Calculated properties

Al2BaSn2 (space group P4/nmm, No. 129) by PET-OMAD-S (machine-learned potential) -> conventional cell volume 266.4 Å³, number of formula units Z 2
IrRhSb2Ti2 (space group P-4m2, No. 115) by DFT (r2SCAN) -> conventional cell volume 114.9 Å³, number of formula units Z 1
disilver sulfide (Ag2S) (space group Pn-3m, No. 224) by DFT (PBE) -> conventional cell volume (Z = 2) 161.3 Å³, volume per atom 26.88 Å³
AuBiO2 (space group P21/m, No. 11) by DFT (r2SCAN) -> conventional cell volume 140.2 Å³, number of atoms in the cell 8
CuGaSe3Zn (space group Cm, No. 8) by DFT (r2SCAN) -> conventional cell volume (12 atoms) 265.8 Å³, volume per atom 22.15 Å³
AlNiSc (space group P63/mmc, No. 194) by DFT (r2SCAN) -> conventional cell volume 95.13 Å³, number of formula units Z 2, volume per atom 15.86 Å³
Mg4GeSe4S (space group Cm) by hybrid DFT (HSE06) -> conventional cell volume 406.6 Å³, number of atoms in the cell 20
Co3V (space group I4/mmm, No. 139) by MACE-MPA-0 (machine-learned potential) -> conventional cell volume 88.55 Å³, number of atoms in the cell 8